First-principles data

PBE predicts that BiLiSr (space group Pnma, no. 62) has an atomic volume of 29.4 A^3/atom. When NbC (Fm-3m) is measured, the Debye temperature is 742 K (from elastic constants, per gram-atom of alloy). PET-OMAD-S (machine-learned potential) gives rock-salt niobium(IV) carbide an aggregate compressional wave velocity VP of 7.492 km s⁻¹, a polycrystalline transverse sound velocity of 4.117 km s⁻¹ and a θD from the mean sound velocity of 613.9 K.